| crystal | space group | theory | upper limit of the Fermi level under n-type doping, measured down from the CBM [eV] |
|---|---|---|---|
| AlGeP | P3m1 | the study of doping limits (r2SCAN, against HSE06's band edges) | -0.36 |